Computed values

Task: estimate the r2SCAN meta-GGA result for ordered Rb0.5Li0.5PO3 in Fdd2.
Answer: hole effective mass along the c axis 19 m0, effective hole mass parallel to a 28 m0 and mh* (∥ b) 31 m0

Task: estimate the r2SCAN+U+rVV10 result for CsAgCo2Cl8 in P1.
Answer: hole effective mass at 15° from the b axis 7.1 m0, m*h (8° off [11−1]) 9.3 m0 and m*h (30° off [111]) 19 m0

Task: estimate the r2SCAN meta-GGA result for ClPZn2 in I-42d.
Answer: hole effective mass in the ab plane 1.1 m0 and hole effective mass along the c axis 1.0 m0

Q: What does r2SCAN meta-GGA give for vaterite CaCO3 in C2/c?
A: The hole effective mass perpendicular to the ab plane is 7.8 m0, the mh* (∥ b) is 20 m0 and the effective hole mass parallel to a is 26 m0.

Task: estimate the r2SCAN+U result for scheelite-type CrErO4.
Answer: hole effective mass in the ab plane 3.7 m0 and hole effective mass along the c axis 34 m0

Task: estimate the r2SCAN meta-GGA result for PbY2CdO6 (lead yttrium cadmium oxide) in R3.
Answer: hole effective mass in the ab plane 5.4 m0 and hole effective mass along the c axis 3.2 m0

Q: What does r2SCAN+rVV10 give for Rb3Ce3ZrS8 (rubidium cerium zirconium sulfide) in R-3m?
A: The hole effective mass in the ab plane is 48 m0.

Q: What does r2SCAN+U give for CrLiO4P in P21/m?
A: The hole effective mass along the c axis is 4.7 m0 and the mh* (∥ b) is 13 m0.

Q: What does r2SCAN meta-GGA give for Pb2WO5 (lead tungsten oxide) in C2/m?
A: The hole effective mass along the c axis is 1.3 m0 and the mh* (∥ b) is 1.7 m0.

Q: What does r2SCAN+U give for Bi2MnSnO6 (bismuth manganese tin oxide) in R3?
A: The hole effective mass in the ab plane is 2.9 m0 and the hole effective mass along the c axis is 2.5 m0.

Q: What does r2SCAN+rVV10 give for BaPu2Se4 (barium plutonium selenide) in Cmcm?
A: The mh* (∥ b) is 11 m0 and the effective hole mass parallel to a is 15 m0.

Q: What does r2SCAN+rVV10 give for C18H18Cu3N18Na2O6 in P-1?
A: The effective hole mass along a direction tilted 4° from the c axis is 3.5 m0 and the hole mass 15° off the (010) normal is 7.6 m0.

Task: estimate the r2SCAN+rVV10 result for C8H3BrO4Zn in P21/c.
Answer: effective mass of holes at 3° to the bc-plane normal 1.5 m0, mh* (∥ b) 8.2 m0 and effective hole mass along a direction tilted 3° from the c axis 16 m0

Q: What does r2SCAN+rVV10 give for C7H6CuN5 in P21?
A: The mh* (∥ b) is 3.9 m0.

Task: estimate the r2SCAN meta-GGA result for O6SbTiYb in P312.
Answer: hole effective mass in the ab plane 9.9 m0 and hole effective mass along the c axis 9.2 m0

Task: estimate the r2SCAN+rVV10 result for C4H5N3 in C2/c.
Answer: mh* (12° from c*) 3.7 m0, mh* (∥ b) 9.1 m0 and effective mass of holes at 12° to the a-axis 9.8 m0

Task: estimate the r2SCAN+rVV10 result for CsCdNpTe3 (cesium cadmium neptunium telluride) in Cmcm.
Answer: effective hole mass parallel to a 0.27 m0, hole effective mass along the c axis 3.2 m0 and mh* (∥ b) 5.2 m0

Q: What does r2SCAN meta-GGA give for uklonskovite (NaMg(SO4)F·2H2O)?
A: The mh* (∥ b) is 5.4 m0 and the mh* (14° from c*) is 12 m0.

Q: What does r2SCAN+rVV10 give for InP5 (indium phosphide) in Pmc21?
A: The effective hole mass parallel to a is 0.51 m0, the hole effective mass along the c axis is 0.78 m0 and the mh* (∥ b) is 1.5 m0.

Q: What does r2SCAN+rVV10 give for BiBr4La3O4 in Pmm2?
A: The effective hole mass parallel to a is 1.9 m0, the mh* (∥ b) is 3.6 m0 and the hole effective mass along the c axis is 8.7 m0.

Task: estimate the r2SCAN+rVV10 result for NaTmMgCl6 in P-31c.
Answer: hole effective mass in the ab plane 15 m0 and hole effective mass along the c axis 1.2 m0

Task: estimate the r2SCAN meta-GGA result for LiTl3F4 (lithium thallium fluoride) in Pmn21.
Answer: hole effective mass along the c axis 1.2 m0, mh* (∥ b) 3.9 m0 and effective hole mass parallel to a 5.6 m0

Q: What does r2SCAN meta-GGA give for Ca2IN2 in C2/c?
A: The mh* (∥ b) is 2.1 m0, the hole effective mass perpendicular to the ab plane is 3.1 m0 and the effective hole mass parallel to a is 12 m0.

Q: What does r2SCAN+U give for 2H-CsF3Ni?
A: The hole effective mass in the ab plane is 43 m0 and the hole effective mass along the c axis is 4.1 m0.

Task: estimate the r2SCAN+rVV10 result for NaSr3Sb2H in Immm.
Answer: effective hole mass parallel to a 0.14 m0 and mh* (∥ b) 1.5 m0

Q: What does r2SCAN meta-GGA give for BRbS3 in P21/c?
A: The effective mass of holes at 6° to the a-axis is 1.6 m0, the mh* (∥ b) is 1.9 m0 and the mh* (6° from c*) is 3.1 m0.

Task: estimate the r2SCAN meta-GGA result for Hg7O3Cl2 in Pbcm.
Answer: mh* (∥ b) 1.0 m0, hole effective mass along the c axis 1.1 m0 and effective hole mass parallel to a 2.3 m0

Task: estimate the r2SCAN+rVV10 result for CsKNaAs (cesium potassium sodium arsenide) in P-3m1.
Answer: hole effective mass in the ab plane 3.6 m0 and hole effective mass along the c axis 3.6 m0

Q: What does r2SCAN+rVV10 give for C6H8O6U in P-1?
A: The m*h (26° off [1−11]) is 17 m0, the m*h (11° off [110]) is 19 m0 and the m*h (19° off [1−1−1]) is 35 m0.

Q: What does r2SCAN meta-GGA give for Al3FO6Sr2 in P-1?
A: The hole effective mass at 18° from the b axis is 19 m0 and the mh* (19° from c*) is 28 m0.

Task: estimate the r2SCAN+U result for FeGe2LiO6 in C2/c.
Answer: effective hole mass along a direction tilted 22° from the c axis 5.6 m0, mh* (∥ b) 7.7 m0 and m*h (11° off [101]) 14 m0

Q: What does r2SCAN meta-GGA give for AcZnPa2N5 (actinium zinc protactinium nitride) in I4/mcm?
A: The hole effective mass in the ab plane is 0.72 m0 and the hole effective mass along the c axis is 0.74 m0.